DFT results

When alpha-quartz GeO2 (space group P3221) is calculated with r2SCAN, the cell volume V is 122.5 Å³ and the number of atoms in the cell is 9.